SnAl2GeSe3S (Cm, #8) was studied in LAK (remark: doubtful: it relaxed to a cell whose proportions differ from the given one's by over 8%), where its conventional cell volume equals 430.6 Å³ and its number of atoms in the cell equals 16.

Within PBE+D3(BJ), AsSb3Se2Te4 (R3m) is found to have a conventional cell volume (hexagonal axes) of 850.5 Å³ and a number of atoms in the cell of 30.

In2La (Fd-3m, #227) was studied in r2SCAN, where its conventional cell volume equals 654.8 Å³ and its number of atoms in the cell equals 24.

SnCuGd (P6_3mc, #186) was studied in r2SCAN, where its conventional cell volume equals 131.8 Å³ and its number of formula units Z equals 2.

Within PBEsol, SnNiCu2 (Fm-3m, #225) is found to have a conventional cell volume (16 atoms) of 213.5 Å³ and a volume per atom of 13.34 Å³.

antiperovskite SnLa3C was studied in BEEF-vdW, where its conventional cell volume equals 142.9 Å³ and its number of atoms in the cell equals 5.

lithium niobate-type zinc metagermanate was studied in PBEsol, where its conventional cell volume (hexagonal axes) equals 286.7 Å³, its number of atoms in the cell equals 30 and its volume per atom equals 9.556 Å³.

GaIn2RuMg2 (C2/m, #12) was studied in PBEsol, where its conventional cell volume equals 230.8 Å³ and its number of atoms in the cell equals 12.

Bi3Sn2Hg2As (C2, #5) was studied in PBEsol, where its conventional cell volume equals 533.5 Å³, its number of atoms in the cell equals 16 and its volume per atom equals 33.34 Å³.

Within r2SCAN, NbSb3O8 (Pc, #7) is found to have a conventional cell volume of 321.4 Å³ and a number of formula units Z of 2.

Within PBE, zincblende boron phosphide is found to have a conventional cell volume of 93.98 Å³, a number of atoms in the cell of 8 and a volume per atom of 11.75 Å³.

Sn2Ge8S2TeSe7 (Pm) was studied in PBEsol, where its conventional cell volume (20 atoms) equals 454.0 Å³.

Pd2YSi2 (I4/mmm, #139) was studied in PBEsol, where its conventional cell volume equals 166.2 Å³ and its number of atoms in the cell equals 10.

Al2GaP2N (P3m1, #156) was studied in PBEsol+D3(BJ), where its conventional cell volume (Z = 1) equals 99.50 Å³.

Within rMS-RPBEl, Ag2SiSe3 (Cmc2_1, #36) is found to have a conventional cell volume (24 atoms) of 604.9 Å³.

Within LDA, CrTa3 (P4/mmm, #123) is found to have a conventional cell volume (4 atoms) of 62.50 Å³ and a volume per atom of 15.62 Å³.

Al4AuSc5 (P4/mmm, #123) was studied in r2SCAN, where its conventional cell volume equals 192.7 Å³ and its number of atoms in the cell equals 10.

Within PET-OMat-S (machine-learned potential), Ni3Fe2Mn (Pmmm, #47) is found to have a conventional cell volume of 68.45 Å³ and a number of atoms in the cell of 6.

InSrK2 (P4/mmm, #123) was studied in r2SCAN, where its conventional cell volume equals 203.9 Å³ and its number of atoms in the cell equals 4.

Within r2SCAN+rVV10, Rb3Cl2F (Immm, #71) is found to have a conventional cell volume (Z = 2) of 364.3 Å³.

CeNa2Cl6 (R-3, #148) was studied in r2SCAN+rVV10, where its conventional cell volume (hexagonal axes, 27 atoms) equals 734.9 Å³ and its volume per atom equals 27.22 Å³.

Within PET-OMat-S+D3(BJ) (machine-learned potential), Hg5S3SeTe (Imm2, #44) is found to have a conventional cell volume (20 atoms) of 567.4 Å³ and a volume per atom of 28.37 Å³.

Within r2SCAN, Hf2ZnAl3 (R-3m) is found to have a conventional cell volume (hexagonal axes, Z = 3) of 301.9 Å³.

CsRbNa4Cu2S4 (Cmmm) was studied in PET-OMat-S (machine-learned potential), where its conventional cell volume (24 atoms) equals 674.7 Å³.